DFT results

crystal & space group & theory & result \\
\hline
GaAgSi$_2$As$_4$ & I-42m, No. 121 & r2SCAN & volume of the conventional unit cell (16 atoms) 357.6 Å³ \\
HfZrCuZn intermetallic & P4mm, No. 99 & optB88-vdW & volume of the unit cell (Z = 1) 71.33 Å³; volume per atom 17.83 Å³ \\
Co$_7$Ni intermetallic & P-6m2, No. 187 & r2SCAN & unit-cell volume 84.91 Å³; number of atoms in the cell 8 \\
NiRh4Bi5 & C2/c & r2SCAN+rVV10 & unit cell volume 832.4 Å³; number of formula units Z 4 \\
palladium selenide PdSe & Fm-3m, No. 225 & SevenNet-l3i5 (machine-learned potential) & unit cell volume (Z = 4) 151.3 Å³ \\
ThCuNO & P4/nmm & PBEsol & cell volume (8 atoms) 100.9 Å³ \\
YW2Ga4 & I4/mmm & r2SCAN & unit cell volume 234.5 Å³; number of formula units Z 2 \\
LaCu$_5$ intermetallic & F-43m, No. 216 & r2SCAN+SOC & volume of the unit cell (24 atoms) 364.2 Å³ \\
MgSnN2 & P3m1 & LDA & volume of the unit cell 54.72 Å³; number of atoms in the cell 4 \\
alpha-Zr & P6$_3$/mmc, No. 194 & MACE-MPA-0 (machine-learned potential) & unit-cell volume (2 atoms) 46.94 Å³ \\
ordered Sc$_2$Si$_{0.5}$Ge$_{0.5}$S & I-4m2, No. 119 & SCAN+rVV10 & cell volume V 305.1 Å³; number of atoms in the cell 16 \\
In$_4$B$_2$Sb$_3$As$_3$ & P-4m2, No. 115 & PBEsol & conventional cell volume (Z = 1) 304.4 Å³; volume per atom 25.37 Å³ \\
Ga4AsP3 & Amm2 & GFN1-xTB (tight binding) & volume of the conventional unit cell (16 atoms) 384.2 Å³ \\
chromium indium fluoride CrInF$_6$ & R-3, No. 148 & PBEsol & cell volume V (hexagonal axes) 314.6 Å³; number of atoms in the cell 24 \\
Ti2Nb4In3C3 & C2/c & r2SCAN & volume of the conventional unit cell (48 atoms) 744.0 Å³; volume per atom 15.50 Å³ \\
Zr$_4$Pt$_2$NiPd intermetallic & Pm, No. 6 & r2SCAN & volume of the conventional unit cell 148.1 Å³; number of atoms in the cell 8 \\
Mo2W2PdPt7 & Pmm2 & PET-OMat-S (machine-learned potential) & cell volume (Z = 1) 184.5 Å³ \\
GaClBr$_2$ & P1, No. 1 & PET-MAD-S 1.6+D3(BJ) (machine-learned potential) & volume of the conventional unit cell (8 atoms) 208.6 Å³ \\
Ca2Au3Ga & Cm & r2SCAN & cell volume (12 atoms) 261.5 Å³ \\
La4Ti3O12 & R-3 & r2SCAN & unit cell volume (hexagonal axes) 702.8 Å³; number of formula units Z 3; volume per atom 12.33 Å³ \\
SnPbSe2 & R-3m & PBEsol & unit cell volume (hexagonal axes, Z = 3) 328.3 Å³ \\
zirconium aluminum carbide Zr$_3$Al$_4$C$_6$ & R-3m, No. 166 & r2SCAN & volume of the conventional unit cell (hexagonal axes, Z = 3) 475.0 Å³; volume per atom 12.18 Å³ \\
CsCl-type AuMg & - & PW91 & unit cell volume 36.15 Å³; number of formula units Z 1; volume per atom 18.08 Å³ \\
thallium copper telluride TlCuTe & P-6m2, No. 187 & r2SCAN+rVV10 & unit cell volume (3 atoms) 81.96 Å³ \\